Simulation summary

When Be7Cu16GeSi7SnTe32 in P-42m, tetragonal is calculated with HSEsol, the cell volume (Z = 1) is 1617 Å³.
When H2O3Te in P1, triclinic is calculated with r²SCAN, the cell volume (12 atoms) is 133.3 Å³ and the volume per atom is 11.11 Å³.